Simulation summary

MoSe<sub>2</sub> (0001) with a hexagonal BN (0001) overlayer by r2SCAN+rVV10 → W<sub>sep</sub> 0.352 J/m2, shortest film–substrate distance 3.47 Å, interface dipole -0.220 eV
TbPO<sub>4</sub> (110) with a ThOTe (001) overlayer by r2SCAN+rVV10 → W<sub>sep</sub> 0.26 J/m2, shortest film–substrate distance 3.12 Å, interface dipole -0.38 eV
Bi<sub>2</sub>Te<sub>3</sub> (0001) with a LaRh<sub>2</sub> (100) overlayer by r2SCAN+rVV10 (remark: this method failed a lab check: work of separation) → W<sub>sep</sub> 1.95 J/m2
Sr<sub>4</sub>P<sub>2</sub>O (001) with a trigonal GeO<sub>2</sub> (10-11) overlayer by r2SCAN+rVV10 → W<sub>sep</sub> 1.69 J/m2, shortest film–substrate distance 2.26 Å, interface dipole 1.75 eV
P63/mmc Hf(10-10) on Pnma NiSi(011) by r2SCAN+rVV10 → W<sub>sep</sub> 5.34 J/m2, shortest film–substrate distance 2.66 Å, work function difference (Hf minus NiSi) -0.751 eV
R-3m BaTiF6(10-10) on C2221 Y3TaO7(010) by r2SCAN+rVV10 → W<sub>sep</sub> 0.610 J/m2, shortest film–substrate distance 2.42 Å, interface dipole -0.435 eV
UO<sub>3</sub> (100) with a Na (100) overlayer by r2SCAN+rVV10 (remark: this method failed a lab check: work of separation) → W<sub>sep</sub> 1.91 J/m2
YRh<sub>2</sub> (111) with a Pt<sub>2</sub>B (0001) overlayer by r2SCAN+rVV10 → W<sub>sep</sub> 4.96 J/m2, shortest film–substrate distance 2.74 Å, work function difference (Pt<sub>2</sub>B minus YRh<sub>2</sub>) 2.02 eV
AlInAs<sub>2</sub> (112) [zincblende (110)] with a CuInO<sub>2</sub> (11-20) overlayer by r2SCAN+rVV10 → W<sub>sep</sub> 1.01 J/m2, shortest film–substrate distance 1.74 Å, interface dipole -0.84 eV
CaMoO<sub>4</sub> (001) with a ZnP<sub>2</sub> (001) overlayer by r2SCAN+rVV10 → W<sub>sep</sub> 0.652 J/m2, shortest film–substrate distance 2.09 Å, interface dipole 0.518 eV
CaF<sub>2</sub> (110) with an Y<sub>2</sub>O<sub>3</sub> (110) overlayer by r2SCAN+rVV10 → W<sub>sep</sub> 1.97 J/m2, shortest film–substrate distance 2.23 Å, interface dipole 0.102 eV
TiO<sub>2</sub> (101) [I4<sub>1</sub>/amd] with a Cr<sub>2</sub>AlC (0001) overlayer by r2SCAN+rVV10 (remark: this method failed a lab check: work of separation) → W<sub>sep</sub> 2.35 J/m2
MoB<sub>2</sub> (10−14) (rhombohedral MoB<sub>2</sub> structure)–Au (001) interface by r2SCAN+rVV10 → W<sub>sep</sub> 2.86 J/m2, work of adhesion (lesser of the work of separation and twice the metal surface energy) 2.79 J/m2, Young contact angle θ<sub>Y</sub> 0 °, film–substrate separation 1.96 Å
Im-3m Na(110) on Fd-3m MgCu2(100), fit 4 by r2SCAN+rVV10 → W<sub>sep</sub> 1.35 J/m2, shortest film–substrate distance 2.82 Å, work function difference (Na minus MgCu<sub>2</sub>) -1.37 eV
I4/mmm Gd2BiO2(001) on P63/mmc TiSe(10-10) by r2SCAN+rVV10 → W<sub>sep</sub> 1.81 J/m2, shortest film–substrate distance 2.77 Å, work function difference (Gd<sub>2</sub>BiO<sub>2</sub> minus TiSe) 0.17 eV
SnSe (100) [Pnma] with a SnO<sub>2</sub> (100) overlayer by r2SCAN+rVV10 → W<sub>sep</sub> 0.40 J/m2, shortest film–substrate distance 2.58 Å, interface dipole 1.05 eV
Ag<sub>2</sub>BaGeS<sub>4</sub> (001) with a HfGeO<sub>4</sub> (001) overlayer by r2SCAN+rVV10 → W<sub>sep</sub> 0.497 J/m2, shortest film–substrate distance 2.46 Å, interface dipole 0.194 eV
OsSi (100) with a WSi<sub>2</sub> (001) overlayer by r2SCAN+rVV10 (remark: this method failed a lab check: work of separation) → W<sub>sep</sub> 4.38 J/m2
Al-terminated LiAlO<sub>2</sub> (101) (γ-LiAlO2 structure)–CoAl (110) interface by r2SCAN+rVV10 (remark: this method failed a lab check: a work of adhesion's change between two substrates) → W<sub>sep</sub> 1.64 J/m2, work of adhesion (lesser of the work of separation and twice the metal surface energy) 1.64 J/m2, Young contact angle θ<sub>Y</sub> 113 °
Si (110) with an AlP (110) overlayer, lattice match 2 by r2SCAN+rVV10 → W<sub>sep</sub> 2.04 J/m2, shortest film–substrate distance 2.30 Å, interface dipole -0.354 eV
C2/m Ni3Sn4(100) on P42/n Hf3Ge(110) by r2SCAN+rVV10 → W<sub>sep</sub> 3.62 J/m2, shortest film–substrate distance 2.42 Å, work function difference (Ni<sub>3</sub>Sn<sub>4</sub> minus Hf<sub>3</sub>Ge) 0.56 eV
MgWO<sub>4</sub> (010) (wolframite structure)–Ir (111) interface by r2SCAN+rVV10 (remark: this method failed a lab check: a work of adhesion's change between two substrates) → W<sub>sep</sub> 0.870 J/m2, work of adhesion (lesser of the work of separation and twice the metal surface energy) 0.871 J/m2, Young contact angle θ<sub>Y</sub> 134 °
NbP (101) with a VP (10-10) overlayer by r2SCAN+rVV10 → W<sub>sep</sub> 2.55 J/m2, shortest film–substrate distance 2.30 Å, work function difference (VP minus NbP) 0.37 eV
Mo<sub>2</sub>C (110) (ζ-Fe2N structure)–Pt (001) interface by r2SCAN+rVV10 (remark: this method failed its lab check) → W<sub>sep</sub> 4.55 J/m2, work of adhesion (lesser of the work of separation and twice the metal surface energy) 4.55 J/m2, Young contact angle θ<sub>Y</sub> 35 °